DFT results

According to r2SCAN, AsHf₄N₄Te [P-6m2, no. 187] has a total spin moment per formula unit of 0.00 μB.
According to PBEsol+U, CaO₄Pu [R-3m, no. 166] has a total magnetic moment per formula unit of 2.00 μB.